DFT results

crystal  space group  theory  remark  result
Y3Ni4Ge2Si2  Immm  DFT-r2SCAN  -  density of states at the Fermi energy 0.45 per eV per atom
TeSe$_2$  No. 166  r²SCAN + SOC  The undoped crystal's own electrons and holes change the coefficient by 10 μV/K or more up to 10¹⁹ per cm³ at 300 K, up to 10²⁰ at 600 K and up to 10²⁰ at 900 K, and the second set's often at heavier doping and lower temperature too. Those values, of which some even have their sign reversed, hang on the gap, and on giving electrons and holes the same relaxation time. r2SCAN usually makes a gap too narrow. HSE06 gives these bands a gap of 0.25 eV  Seebeck tensor component S$_{aa}$ at 300 K without doping -119 μV K⁻¹; Seebeck tensor component S$_{aa}$ at 600 K without doping -35 μV K⁻¹; Seebeck tensor component S$_{aa}$ at 900 K without doping -24 μV K⁻¹; Seebeck coefficient along c at zero doping and T = 300 K -40 μV K⁻¹; Seebeck coefficient along c at zero doping and T = 600 K 47 μV K⁻¹; Seebeck coefficient along c at zero doping and T = 900 K 93 μV K⁻¹